First-principles data

[DFT (PBE)] AsB4N3 (space group No. 215): average electron effective mass = 0.35 m₀
[DFT (PBE)] HgS2Zn (space group No. 160): arithmetic mean of the Voigt and Reuss shear moduli = 21.60 GPa, polycrystalline Young's modulus (Hill) = 57.68 GPa, second-order elastic constant C11 = 87.45 GPa, second-order elastic constant C12 = 40.28 GPa, second-order elastic constant C13 = 40.31 GPa
[r2SCAN+U+rVV10] BrCrO (space group No. 59): crystal density = 4.71 g/cm^3, ΔE vs. competing phases = 59 meV atom⁻¹
[r2SCAN+rVV10] Br6Pb4Te (space group No. 8): V/N = 31.2 Å³ per atom